{"formula": "Li5Cu3Ni2O10", "sg": "P-1, triclinic", "xc": "r2SCAN+U", "unit cell volume (20 atoms) [Å³]": 168.0, "volume per atom [Å³]": 8.400}
{"formula": "Fe2CoAg", "sg": "Pmmm, orthorhombic", "xc": "DFT-PBE", "unit cell volume [Å³]": 53.30, "number of atoms in the cell": 4}
{"formula": "Y3N2", "sg": "R-3m, rhombohedral", "xc": "DFT (r2SCAN)", "unit cell volume (hexagonal axes, 15 atoms) [Å³]": 277.8}
{"formula": "HoN", "sg": "Fm-3m, cubic", "xc": "AM05", "unit cell volume [Å³]": 112.0, "number of atoms in the cell": 8}
{"formula": "RbMnBO3", "sg": "P2_13, cubic", "xc": "PBE+U", "unit cell volume (24 atoms) [Å³]": 379.7}
{"formula": "Sn2SSe", "sg": "P4/nmm, tetragonal", "xc": "DFT (r2SCAN)", "unit cell volume [Å³]": 222.0, "number of formula units Z": 2, "volume per atom [Å³]": 27.75}
{"formula": "LaAgAl6", "sg": "P4/mmm, tetragonal", "xc": "r2SCAN-L", "unit cell volume [Å³]": 161.5, "number of atoms in the cell": 8}
{"formula": "HfTiV2Si4", "sg": "Pm, monoclinic", "xc": "DFT (r2SCAN)", "unit cell volume [Å³]": 115.9, "number of atoms in the cell": 8, "volume per atom [Å³]": 14.49}
{"formula": "HfTiO4", "sg": "P-4m2, tetragonal", "xc": "DFT-PBEsol", "unit cell volume [Å³]": 61.87, "number of atoms in the cell": 6, "volume per atom [Å³]": 10.31}
{"formula": "PtSe2", "sg": "Pnnm, orthorhombic", "xc": "rMS-RPBEl", "unit cell volume (Z = 2) [Å³]": 125.1}
{"formula": "CsYSn2O6", "sg": "P4/mmm", "xc": "DFT-PBE", "unit cell volume (10 atoms) [Å³]": 140.3, "volume per atom [Å³]": 14.03}
{"formula": "ScCoNiB2", "sg": "I-4m2, tetragonal", "xc": "DFT (r2SCAN)", "unit cell volume [Å³]": 100.4, "number of atoms in the cell": 10}
{"formula": "Sn3GeO8", "sg": "Pmmm, orthorhombic", "xc": "DFT-PBEsol", "unit cell volume [Å³]": 142.5, "number of formula units Z": 1, "volume per atom [Å³]": 11.88}
{"formula": "Pt2Bi3", "sg": "P6_3/mmc, hexagonal", "xc": "DFT (r2SCAN)", "unit cell volume [Å³]": 249.8, "number of atoms in the cell": 10, "volume per atom [Å³]": 24.98}
{"formula": "KLuPo2", "sg": "R-3m, rhombohedral", "xc": "r2SCAN+rVV10", "unit cell volume (hexagonal axes, 12 atoms) [Å³]": 433.7}
{"formula": "U2PuN3", "sg": "Immm, orthorhombic", "xc": "DFT (r2SCAN)", "unit cell volume (12 atoms) [Å³]": 178.4, "volume per atom [Å³]": 14.87}
{"formula": "CeSiO4", "sg": "I41/amd", "xc": "hybrid DFT (HSE06)", "unit cell volume [Å³]": 300.2, "number of atoms in the cell": 24, "volume per atom [Å³]": 12.51}
{"formula": "BSe", "sg": "P6_3/mmc, hexagonal", "xc": "HSE06+D3", "unit cell volume (Z = 4) [Å³]": 123.5}
{"formula": "BaMgCdAs2", "sg": "P4/nmm", "xc": "HSE06+D3", "unit cell volume [Å³]": 244.9, "number of atoms in the cell": 10}
{"formula": "VCo3GeSi3", "sg": "R3, rhombohedral", "xc": "DFT-PBEsol", "unit cell volume (hexagonal axes) [Å³]": 278.3, "number of formula units Z": 3}
{"formula": "CaLaMgTaO6", "sg": "Pc, monoclinic", "xc": "DFT (r2SCAN)", "unit cell volume [Å³]": 246.6, "number of atoms in the cell": 20}
{"formula": "Li4Se3S", "sg": "P3m1, trigonal", "xc": "hybrid DFT (HSE06)", "unit cell volume [Å³]": 148.6, "number of atoms in the cell": 8, "volume per atom [Å³]": 18.58}
{"formula": "TiSnO4", "sg": "Cmmm", "xc": "DFT (r2SCAN)", "unit cell volume (Z = 2) [Å³]": 135.2, "volume per atom [Å³]": 11.27}
{"formula": "Cd2GaBiO6", "sg": "R3, rhombohedral", "xc": "DFT-PBEsol", "unit cell volume (hexagonal axes) [Å³]": 369.1, "number of formula units Z": 3}
{"formula": "TiSi2C3", "sg": "P63mc", "xc": "PET-OMAD-S+D3(BJ) (machine-learned potential)", "unit cell volume [Å³]": 131.7, "number of formula units Z": 2}
{"formula": "312 MAX phase Ti3C2Ge", "xc": "DFT-PBEsol", "unit cell volume (Z = 2) [Å³]": 144.1}
{"formula": "RbYTe2", "sg": "R-3m, rhombohedral", "xc": "r2SCAN+rVV10", "unit cell volume (hexagonal axes, Z = 3) [Å³]": 443.4}
{"formula": "WBeSi10C12", "sg": "P-42m, tetragonal", "xc": "DFT (r2SCAN)", "unit cell volume [Å³]": 251.5, "number of formula units Z": 1}
{"formula": "HfZrO4", "sg": "P2_1/m, monoclinic", "xc": "SevenNet-l3i5 (machine-learned potential)", "unit cell volume (12 atoms) [Å³]": 138.1}
{"formula": "Li3CuCl4", "sg": "Pmn2_1, orthorhombic", "xc": "DFT (r2SCAN)", "unit cell volume (16 atoms) [Å³]": 321.8}
{"formula": "rhombohedral RbGeI3", "xc": "vdW-DF-cx", "unit cell volume (hexagonal axes) [Å³]": 614.9, "number of formula units Z": 3, "volume per atom [Å³]": 40.99}
{"formula": "KHCl2", "sg": "R-3m, rhombohedral", "xc": "DFT-PBEsol", "unit cell volume (hexagonal axes) [Å³]": 363.8, "number of atoms in the cell": 12}